{"compound": "Sr2RuH6", "space_group": "Fm-3m", "system": "at 300 K", "method": "r2SCAN", "κ-weighted median phonon speed [km s⁻¹]": 2.6}
{"compound": "Ag3 Bi1 Cd2 O6", "space_group": "C2/m", "system": "at 300 kelvin", "method": "r2SCAN", "median group velocity vg of the heat carriers in the most thermally resistive direction [km s⁻¹]": 1.5, "median relaxation time of heat-carrying phonons along the lowest-κ direction [ps]": 10}
{"compound": "Cu3 K2 S5 U1", "space_group": "Cmcm", "system": "at 300 kelvin", "method": "r2SCAN", "median speed of the phonons responsible for heat conduction along the easiest heat-flow direction [km s⁻¹]": 1.5, "median lifetime of phonons carrying heat along the best-conducting direction [ps]": 8.1}
{"compound": "Fr1 Li1 Po1", "space_group": "P4/nmm", "system": "at 300 kelvin", "method": "r2SCAN+rVV10", "median speed of the phonons responsible for heat conduction along the easiest heat-flow direction [km s⁻¹]": 0.90, "median lifetime of phonons carrying heat along the best-conducting direction [ps]": 12}
{"compound": "InSiTe", "space_group": "R-3m", "system": "at 600 K", "method": "r2SCAN+rVV10", "median group velocity vg of the heat carriers in the most thermally resistive direction [km s⁻¹]": 0.60, "median relaxation time of heat-carrying phonons along the lowest-κ direction [ps]": 33}
{"compound": "Ca1 O2 Tl2", "space_group": "R-3m", "system": "at 300 kelvin", "method": "r2SCAN+rVV10", "median speed of the phonons responsible for heat conduction along the easiest heat-flow direction [km s⁻¹]": 1.6, "median lifetime of phonons carrying heat along the best-conducting direction [ps]": 7.3}
{"compound": "3R-ZrCl2", "system": "at 300 kelvin", "method": "r2SCAN+rVV10", "median group velocity vg of the heat carriers in the most thermally resistive direction [km s⁻¹]": 1.6, "median relaxation time of heat-carrying phonons along the lowest-κ direction [ps]": 48}
{"compound": "ScOCl", "space_group": "Pmmn", "system": "at 300 K", "method": "r2SCAN+rVV10", "median group velocity vg of the heat carriers in the most thermally resistive direction [km s⁻¹]": 1.8, "median relaxation time of heat-carrying phonons along the lowest-κ direction [ps]": 35}
{"compound": "In4 Se3", "space_group": "Pnnm", "system": "at 300 kelvin", "method": "r2SCAN+rVV10", "median group velocity vg of the heat carriers in the most thermally resistive direction [km s⁻¹]": 1.1, "median relaxation time of heat-carrying phonons along the lowest-κ direction [ps]": 19}
{"compound": "Cu1 La3 O2 S3", "space_group": "Pnma", "system": "at 300 kelvin", "method": "r2SCAN", "median group velocity vg of the heat carriers in the most thermally resistive direction [km s⁻¹]": 2.1, "median relaxation time of heat-carrying phonons along the lowest-κ direction [ps]": 23}
{"compound": "Au1 Cs3 Ge4", "space_group": "Pmmn", "system": "at 300 kelvin", "method": "r2SCAN", "median speed of the phonons responsible for heat conduction along the easiest heat-flow direction [km s⁻¹]": 1.3, "median lifetime of phonons carrying heat along the best-conducting direction [ps]": 8.6}
{"compound": "Ga3 In1 Se4", "space_group": "P63mc", "system": "at 600 kelvin", "method": "r2SCAN+rVV10", "median speed of the phonons responsible for heat conduction along the easiest heat-flow direction [km s⁻¹]": 1.5, "median lifetime of phonons carrying heat along the best-conducting direction [ps]": 17}
{"compound": "Co1 O6 Sc1 Sr3", "space_group": "R-3c", "system": "at 600 kelvin", "method": "r2SCAN+U", "median group velocity vg of the heat carriers in the most thermally resistive direction [km s⁻¹]": 2.7, "median relaxation time of heat-carrying phonons along the lowest-κ direction [ps]": 4.3}
{"compound": "F1 K1 O6 Te3", "space_group": "R-3", "system": "at 300 kelvin", "method": "r2SCAN", "median speed of the phonons responsible for heat conduction along the easiest heat-flow direction [km s⁻¹]": 1.3, "median lifetime of phonons carrying heat along the best-conducting direction [ps]": 2.9}
{"compound": "Cl1 Er1 O3 Se1", "space_group": "Pnma", "system": "at 600 kelvin", "method": "r2SCAN", "median speed of the phonons responsible for heat conduction along the easiest heat-flow direction [km s⁻¹]": 2.1, "median lifetime of phonons carrying heat along the best-conducting direction [ps]": 2.5}
{"compound": "Hf1 I1 N1", "space_group": "R-3m", "system": "at 300 kelvin", "method": "r2SCAN+rVV10", "median speed of the phonons responsible for heat conduction along the easiest heat-flow direction [km s⁻¹]": 1.9, "median lifetime of phonons carrying heat along the best-conducting direction [ps]": 21}